Calculated properties

| Crystal | Space group | Functional | Remark | Result |
|---|---|---|---|---|
| rocksalt LuTe | Fm-3m | r²SCAN | - | conventional cell volume 218.1 Å³; number of atoms in the cell 8 |
| PtAu4 | I4/m | PET-OMAD-S (machine-learned potential) | - | conventional cell volume (10 atoms) 164.8 Å³ |
| Ba3Dy2P4S16 | Pbcn | r²SCAN+rVV10 | - | conventional cell volume 2464 Å³; number of atoms in the cell 100 |
| 1T-HfSe2 | P-3m1 | DFT-LDA | - | conventional cell volume 69.81 Å³; number of formula units Z 1; volume per atom 23.27 Å³ |
| SnSe2 | R-3m | HSE06+D3 | - | conventional cell volume (hexagonal axes) 244.9 Å³; number of atoms in the cell 9 |
| CuSc2AsS2 | I-4m2 | r²SCAN+D3(BJ)+SOC | - | conventional cell volume 273.2 Å³; number of formula units Z 2; volume per atom 22.77 Å³ |
| PbZnSeTe | Cc | r²SCAN | doubtful: this method may have relaxed the cell to another structure than the given one | conventional cell volume 483.6 Å³; number of formula units Z 4 |
| Ti2CoCu | P4/mmm | GGA-PBE | - | conventional cell volume (4 atoms) 55.33 Å³ |
| Ta5Mo3 | C2/m | PET-MAD-S 1.6 (machine-learned potential) | - | conventional cell volume (Z = 2) 274.9 Å³ |
| Sn3SiO8 | P3m1 | SevenNet-l3i5 (machine-learned potential) | - | conventional cell volume 311.2 Å³; number of formula units Z 1 |
| Fe3GaAs | P-6m2 | r²SCAN | - | conventional cell volume 69.50 Å³; number of atoms in the cell 5 |
| LiTaO3 | R-3c | HSE | - | conventional cell volume (hexagonal axes) 317.1 Å³; number of formula units Z 6; volume per atom 10.57 Å³ |
| La6Cu2C | P2_1/c | r²SCAN | - | conventional cell volume (Z = 2) 518.6 Å³ |
| KSbSe2 | C2/c | r²SCAN+rVV10 | - | conventional cell volume (Z = 4) 514.2 Å³ |
| LiCuTe | F-43m | r²SCAN+rVV10 | - | conventional cell volume (Z = 4) 236.9 Å³; volume per atom 19.74 Å³ |
| L21 MnNi2Si | - | GGA-PBE | - | conventional cell volume (16 atoms) 185.3 Å³; volume per atom 11.58 Å³ |
| ZrWSn2Se8 | C2/m | PET-MAD-S 1.6 (machine-learned potential) | - | conventional cell volume 640.7 Å³; number of atoms in the cell 24; volume per atom 26.70 Å³ |
| KSnH | P2_1/m | PET-OMat-S (machine-learned potential) | - | conventional cell volume (6 atoms) 171.5 Å³ |
| Co2GaBiO6 | R3 | r²SCAN | not the ground state | conventional cell volume (hexagonal axes) 318.8 Å³; number of atoms in the cell 30 |
| TiCoCuAl | Pmm2 | MACE-MPA-0 (machine-learned potential) | - | conventional cell volume 53.33 Å³; number of atoms in the cell 4 |
| GdRh2Si2 | I4/mmm | optB88-vdW | - | conventional cell volume (10 atoms) 167.0 Å³ |
| CaAuGa | Pnma | r²SCAN | - | conventional cell volume 254.4 Å³; number of formula units Z 4; volume per atom 21.20 Å³ |
| Ni2CrSe3 | Pmmn | r²SCAN+rVV10 | - | conventional cell volume (Z = 2) 231.2 Å³ |
| AlBN2 | P3m1 | GGA-PBEsol | - | conventional cell volume 32.81 Å³; number of atoms in the cell 4; volume per atom 8.203 Å³ |
| HfVAl | Cmcm | r²SCAN | - | conventional cell volume 206.2 Å³; number of formula units Z 4 |
| AgCuIn4 | I422 | MACE-MPA-0 (machine-learned potential) | - | conventional cell volume 261.3 Å³; number of formula units Z 2 |
| NaSn2F5 | Ccce | r²SCAN+rVV10 | - | conventional cell volume 502.1 Å³; number of formula units Z 4 |
| NaTmGe2O6 | C2/c | r²SCAN | - | conventional cell volume (Z = 4) 530.4 Å³ |
| AuSe2 | P6_3/mmc | GGA-PBEsol | - | conventional cell volume (6 atoms) 142.8 Å³ |
| L11 PtCu | R-3m | r²SCAN | - | conventional cell volume (hexagonal axes, Z = 3) 81.68 Å³; volume per atom 13.61 Å³ |
| CsInBr4 | I-4 | r²SCAN+rVV10 | - | conventional cell volume (Z = 2) 432.8 Å³ |
| SrAlSi | P6_3/mmc | GGA-PBEsol | - | conventional cell volume (6 atoms) 144.8 Å³; volume per atom 24.14 Å³ |